DFT results

Formula; Space group; Method; Result
monoclinic Nb3Pd4C3; P21/m; r²SCAN; "unit cell volume 264.8 Å³; number of formula units Z 2; volume per atom 13.24 Å³"
Rh2TiSn; I4/mmm; r2SCAN+rVV10; "volume of the conventional unit cell 123.0 Å³; number of formula units Z 2"
orthorhombic La4CdNiO4; Cmmm; r²SCAN; "unit-cell volume 435.6 Å³; number of formula units Z 2"
Y2Cu2S5; P42/m; PBEsol; "volume of the unit cell 349.7 Å³; number of atoms in the cell 18"